Calculated properties

Pt$_{4}$Mg$_{4}$Sr$_{3}$ in Immm, orthorhombic | r2SCAN | Re(ε) at 633 nm: -5.7 | imaginary part of the dielectric function at 633 nm: 15
Pb$_{2}$Lu in I4/mmm, tetragonal | r2SCAN | Re(ε) at 633 nm: -17 | imaginary part of the dielectric function at 633 nm: 22
Cu$_{8}$Ni$_{4}$Ca in I4/mmm, tetragonal | r2SCAN | Re(ε) at 633 nm: -5.9 | imaginary part of the dielectric function at 633 nm: 18
Sb$_{3}$As in Pmm2, orthorhombic | r2SCAN+rVV10 | Re(ε) at 633 nm: -3.2 | imaginary part of the dielectric function at 633 nm: 38
Al$_{9}$Ca$_{2}$Sr in R-3m, rhombohedral | r2SCAN | Re(ε) at 633 nm: -12 | imaginary part of the dielectric function at 633 nm: 25
Zn$_{3}$Y$_{2}$Si in Pmm2, orthorhombic | r2SCAN | Re(ε) at 633 nm: -4.2 | imaginary part of the dielectric function at 633 nm: 11
SnAlV$_{4}$ in Cmmm, orthorhombic | r2SCAN | Re(ε) at 633 nm: 15 | imaginary part of the dielectric function at 633 nm: 25
Sc2CSe in R-3m | r2SCAN | Re(ε) at 633 nm: 13 | imaginary part of the dielectric function at 633 nm: 11
Y4PSe3 in I4/mmm | r2SCAN | Re(ε) at 633 nm: -2.4 | imaginary part of the dielectric function at 633 nm: 1.7
LaZrIr in P4/nmm | r2SCAN | Re(ε) at 633 nm: 0.15 | imaginary part of the dielectric function at 633 nm: 15
SnRhNb$_{14}$ in Cmmm, orthorhombic | r2SCAN | Re(ε) at 633 nm: -8.7 | imaginary part of the dielectric function at 633 nm: 26
AuPd in C2/m, monoclinic | r2SCAN | Re(ε) at 633 nm: -8.1 | imaginary part of the dielectric function at 633 nm: 17
Nb$_{3}$S$_{4}$ in P-3m1, trigonal | r2SCAN+rVV10 | Re(ε) at 633 nm: 6.1 | imaginary part of the dielectric function at 633 nm: 12
Pd$_{12}$La$_{4}$Ge in Im-3m, cubic | r2SCAN | Re(ε) at 633 nm: 9.5 | imaginary part of the dielectric function at 633 nm: 15
In$_{2}$Nb$_{4}$CN in P-3m1, trigonal | r2SCAN | Re(ε) at 633 nm: 5.6 | imaginary part of the dielectric function at 633 nm: 18
AlZr$_{2}$ in Cmcm, orthorhombic | r2SCAN | Re(ε) at 633 nm: -1.2 | imaginary part of the dielectric function at 633 nm: 24
ZrRu2IrB in P4/mmm | r2SCAN | Re(ε) at 633 nm: 18 | imaginary part of the dielectric function at 633 nm: 15
ZrInS$_{2}$ in P-3m1, trigonal | r2SCAN | Re(ε) at 633 nm: 2.7 | imaginary part of the dielectric function at 633 nm: 2.3
MgLa$_{3}$N in Pmmm, orthorhombic | r2SCAN+rVV10 | Re(ε) at 633 nm: -7.1 | imaginary part of the dielectric function at 633 nm: 13
MoSb in P4/nmm, tetragonal | r2SCAN+rVV10 | Re(ε) at 633 nm: 9.2 | imaginary part of the dielectric function at 633 nm: 35
Ru2SnGe in P4/mmm | r2SCAN | Re(ε) at 633 nm: 6.8 | imaginary part of the dielectric function at 633 nm: 19
SnIn$_{3}$Pt$_{2}$Ca$_{2}$ in Cm, monoclinic | r2SCAN | Re(ε) at 633 nm: -1.2 | imaginary part of the dielectric function at 633 nm: 17
Ga$_{2}$PtLi in Fm-3m, cubic | r2SCAN | Re(ε) at 633 nm: -6.1 | imaginary part of the dielectric function at 633 nm: 10
Hf2CSb in R-3m | r2SCAN | Re(ε) at 633 nm: 1.1 | imaginary part of the dielectric function at 633 nm: 13